DFT results

Yb2O2Se in No. 164 was studied in DFT-r2SCAN, where its unscreened plasma energy of free electrons equals 1.70 eV, its least unscreened plasma energy over polarisations equals 0.87 eV, its lowest plasmon equals 1.34 eV, its width of clear window above plasmon equals 0.00 eV, its sunlight absorbed by an opaque piece equals 81 % and its daylight through a 10 nm film equals 87 %.

Ga5IrSc6 in No. 65 was studied in DFT-r2SCAN, where its unscreened plasma energy of free electrons equals 2.58 eV, its least unscreened plasma energy over polarisations equals 2.48 eV, its lowest plasmon equals 14.31 eV, its plasmonic quality −ε1/ε2 at 633 nm equals 0.04, its sunlight absorbed by an opaque piece equals 42 % and its daylight through a 10 nm film equals 22 %.